First-principles data

| crystal | space group | system | functional | result | expt. |
|---|---|---|---|---|---|
| monoclinic Gd2MgTiO6 | P2_1/c | - | r²SCAN | E_hull 0.0 meV atom⁻¹; cohesive energy per atom 6.68 eV atom⁻¹; density ρ 6.95 g/cm^3 | - |
| rhombohedral CoAl3O6 | R3 | at 600 kelvin | r²SCAN+U | cubic anharmonicity of the forces at classical thermal amplitudes as a percentage of the harmonic term 16; percentage share of four-phonon interactions in the scattering of heat-conducting phonons 5; tunnelling contribution as a percentage of thermal conductivity 5 | - |
| orthorhombic FrVO(PO4) | P2_12_12_1 | - | r²SCAN+U | shortest P–O bond length 1.52 Å; shortest V–O bond length 1.60 Å; shortest Fr–O bond length 3.12 Å | - |
| orthorhombic CaCTeO5 | Pbca | - | r²SCAN | electron DOS mass mde 2.7 m_0; effective density of states at the conduction band edge at 300 K 1.1e+20 cm^-3; E_CB2 − E_CB1 0.00 eV; hole effective mass mh* 4.1 m_0; m*_DOS,h 3.4 m_0; VB effective density of states at 300 K 1.6e+20 cm^-3 | - |
| tetragonal Rb4CdV5O15Cl | P4 | - | r²SCAN | position of the strongest Raman peak 966 cm⁻¹; % of total integrated Raman intensity in the dominant peak 15; scattering efficiency per unit path length and solid angle of the strongest Raman peak 140 ×10⁻⁹ per cm per sr; Raman efficiency summed over all modes 980 ×10⁻⁹ per cm per sr; average electronic contribution to the dielectric constant 3.30 | - |
| orthorhombic Rb2GeP2 | Ibam | - | r²SCAN+rVV10 | E_hull 0.0 meV atom⁻¹; cohesive energy per atom 3.06 eV atom⁻¹; density ρ 3.34 g/cm^3 | - |
| In8P6AsSb | Amm2 | neutral In vacancy (next to 4 P), 32-atom cell | HSE06 | calculated largest energy gap near the Fermi level 0.928 eV; calculated E_gap (HOMO-LUMO) 0.000 eV | - |
| Ra3TiO5 | I4/mcm | - | HSE06 | calculated smallest direct band-gap energy Eg,dir 4.18 eV; calculated energy gap including spin-orbit interaction 4.06 eV; calculated minimum direct band gap with spin-orbit coupling 4.09 eV | - |
| orthorhombic CaMgTi2O6 | Pmn2_1 | - | PBEsol | hole conductivity effective mass (directional harmonic mean) 0.795 m_0 | - |
| rhombohedral LaY3NiTe4 | R3m | - | r²SCAN | G 19 GPa; elastic modulus 52 GPa | - |
| tetragonal Mg5PdAl | P4/mmm | - | r²SCAN | Pd 4d electron count per atom (filled states) 9.7; Pd 4d-band center vs. EF (occupied states) -3.38 eV; Al 3p electron count per atom (filled states) 3.7; Al 3p-band center vs. EF (occupied states) -2.12 eV | - |
| La3YPt4 | P-1 | - | r²SCAN | D(EF) 0.68 per eV per atom | - |
| cubic Mn5PdS8 | F-43m | - | r²SCAN | on-site magnetic moment m_Pd -0.55 Bohr magnetons | - |
| Hg2CdSeS2 | Imm2 | - | r²SCAN+rVV10 | density ρ 6.86 g/cm^3; energy relative to competing phases 43 meV atom⁻¹; cohesive energy per atom 2.33 eV atom⁻¹ | - |
| ZrS2 | I4/m | - | HSE06 | calculated smallest direct band-gap energy Eg,dir 2.00 eV; calculated energy gap including spin-orbit interaction 1.97 eV | ZrS2 (C6, P-3m1): band gap 1.68 eV (indirect) |
| tetragonal MgBeTe2 | P-4m2 | - | HSE06 | calculated energy gap 2.93 eV | - |